Computed values

Formula, Symmetry, System, Functional, Formation energy (E_F = E_g/2) [eV]
triclinic BiAgP2S6, "P-1, No. 2", "substitutional Br impurity at the S site, Wyckoff position 2i (0.18, 0.82, 0.08), at the chemical potential limit that most favours the defect", r2SCAN+rVV10 with HSE06 band edges, 0.79
monoclinic InLaGeS4, "P21, No. 4", "substitutional Fe impurity at the Ge site, growth conditions most conducive to defect formation", r2SCAN+rVV10 with HSE06 band edges, 0.41